First-principles data

## orthorhombic ordered Mg0.25Hg0.75Te (Amm2)
BEEF-vdW results
cell volume: 599.0 Å³
number of atoms in the cell: 16

## Bi4As2SeS3 (Cm)
r²SCAN results
unit cell volume (20 atoms): 542.7 Å³

## monoclinic ordered SnS0.25Se0.25Te0.5 (Pm)
rev-vdW-DF2 results
conventional cell volume (8 atoms): 238.5 Å³

## HfNbCN (R3m)
PET-OMat-S (machine-learned potential) results
cell volume (hexagonal axes): 139.9 Å³
number of atoms in the cell: 12
volume per atom: 11.66 Å³

## C15 LaRu2 (Fd-3m)
vdW-DF3-opt2 results
unit cell volume: 448.3 Å³
number of atoms in the cell: 24
volume per atom: 18.68 Å³

## WMo4Si3 (I4/mcm)
PET-OMat-S (machine-learned potential) results
volume of the conventional unit cell (Z = 4): 463.1 Å³
volume per atom: 14.47 Å³

## trigonal Fe2Ga intermetallic (P-3m1)
GGA-PBEsol results
unit cell volume (Z = 1): 35.57 Å³

## monoclinic IrRh2Co3Ni2 intermetallic (C2/m)
r²SCAN results
unit cell volume (Z = 2): 196.5 Å³

## rhombohedral SnBiPSe (R3m)
r²SCAN results
unit cell volume (hexagonal axes, 12 atoms): 320.9 Å³

## WCoSi (Pnma)
GGA-PBE results
volume of the unit cell: 151.6 Å³
number of formula units Z: 4
volume per atom: 12.63 Å³

## NiTeSe5 (P-1)
r2SCAN+rVV10 results
unit-cell volume (28 atoms): 674.2 Å³

## tetragonal tungsten molybdenum niobium oxide (WMoNbO9) (P4mm)
GGA-PBEsol results
unit cell volume (Z = 1): 170.7 Å³

## δ-GaSe (P63mc)
r2SCAN+D3(BJ) results
volume of the unit cell: 391.5 Å³
number of formula units Z: 8
volume per atom: 24.47 Å³

## tetragonal IrCuGa4 intermetallic (I41/amd)
r²SCAN results
unit cell volume: 394.8 Å³
number of formula units Z: 4
volume per atom: 16.45 Å³

## monoclinic Tl2HSeBr (P21/m)
r²SCAN results
unit cell volume: 283.8 Å³
number of atoms in the cell: 10

## orthorhombic NbN2 (niobium dinitride) (Cmce)
r²SCAN results
cell volume V: 319.0 Å³
number of atoms in the cell: 24